(100)-oriented Ca2CuFeO3Se surface (P4/nmm), 5.7 Å thick by MACE-MPA-0 (machine-learned potential) -> specific surface energy 0.79 J/m2
(100)-oriented Al5Ni2Ta surface (I4/mmm), 3.9 Å thick by r²SCAN -> specific surface energy 1.96 J/m2
(010)-oriented HfO8RuW2 surface (Cmm2), 3.4 Å thick by PET-OMAD-S (machine-learned potential) -> specific surface energy 0.99 J/m2
(110)-oriented Pb2SSe3Sn2 surface (P4mm), 6.0 Å thick by PET-OMat-S (machine-learned potential) -> specific surface energy 0.07 J/m2
(10-12)-oriented BaGe3O9Zr surface (P-6c2) by r²SCAN -> specific surface energy 1.21 J/m2
(111)-oriented GeMgO6Te surface (P42nm) by r²SCAN (remark: may be polar) -> specific surface energy 1.47 J/m2
(10-10)-oriented Pt3Sr2Zn6 surface (P-62m), 6.7 Å thick by SG4 (remark: doubtful: it includes the strain energy of another functional's geometry) -> specific surface energy 0.98 J/m2
Ta2VFe3 (P63/mmc), (10-10) surface, 8.4 Å film by r²SCAN (remark: doubtful: it includes the strain energy of another functional's geometry) -> specific surface energy 3.01 J/m2
(121)-oriented OZnZr6 surface (P-1) by r²SCAN -> specific surface energy 1.63 J/m2
A15 V3Sb (Pm-3n), (100) surface by r²SCAN -> specific surface energy 2.23 J/m2
NiAgSn2 (P-3m1), (02-21) surface, no spin by r²SCAN -> specific surface energy 1.01 J/m2
(112)-oriented Co4SmSn6 surface (I-42m) by r²SCAN+rVV10 -> specific surface energy 1.30 J/m2
(110)-oriented CrO4Pd surface (I41md), 8.9 Å thick by LDA (remark: doubtful: it includes the strain energy of another functional's geometry) -> specific surface energy 0.92 J/m2
(011)-oriented Magnéli phase O11V6 surface by r²SCAN+U -> specific surface energy 1.09 J/m2
(210)-oriented Ge2Rh4Y surface (Pnma) by r²SCAN -> specific surface energy 1.70 J/m2
(211)-oriented CdGeIn2P4 surface (I-42m) by r²SCAN+rVV10 -> specific surface energy 0.92 J/m2
(11-20)-oriented In5S2SeTe2 surface (R-3m), 8.3 Å thick by PBEsol -> specific surface energy 0.29 J/m2
Sr3In11 (Immm), (123) surface, ending in In over In and 2 In by r²SCAN -> specific surface energy 0.50 J/m2
La2CuNiO5 (P2/c), (10-1) surface by r²SCAN+U -> specific surface energy 0.91 J/m2
(001)-oriented CaCo2Si2 surface (I4/mmm), nonmagnetic calculation by r²SCAN -> specific surface energy 1.42 J/m2
(10-11)-oriented OsSiZr surface (P-62m) by r²SCAN -> specific surface energy 2.51 J/m2
(311)-oriented Nb2O6TiV2 surface (Cmcm) by r²SCAN+U (remark: may be polar) -> specific surface energy 1.77 J/m2
Ge2Se3 (R-3m), (01-111) surface, ending in Se over Ge by r²SCAN+rVV10 -> specific surface energy 0.31 J/m2
(105)-oriented Ni3Pt4 surface (I4/mmm) by r²SCAN -> specific surface energy 1.92 J/m2
(100)-oriented GeIrPd surface (P4/nmm), 7.7 Å thick by MACE-MPA-0 (machine-learned potential) -> specific surface energy 1.50 J/m2
(11-22)-oriented Co3GeW2 surface (P63/mmc), nonmagnetic calculation by PBEsol -> specific surface energy 2.89 J/m2
Co3Al5O12 (R3), (0001) surface, no spin by r²SCAN (remark: may be polar) -> specific surface energy 2.10 J/m2
(11-20)-oriented B4CrTa surface (P6/mmm), 4.6 Å thick by HSE06 (remark: doubtful: it includes the strain energy of another functional's geometry) -> specific surface energy 3.51 J/m2
(101)-oriented Ga2MgTe4 surface (I-4) by r²SCAN+rVV10 -> specific surface energy 0.55 J/m2
(100)-oriented Al5CrTi2 surface (P4/mmm) by r²SCAN -> specific surface energy 1.74 J/m2
(130)-oriented BCW3 surface (Cmcm) by r²SCAN -> specific surface energy 2.29 J/m2
(211)-oriented HfO6Ti2 surface (P42/mnm) by r²SCAN -> specific surface energy 0.98 J/m2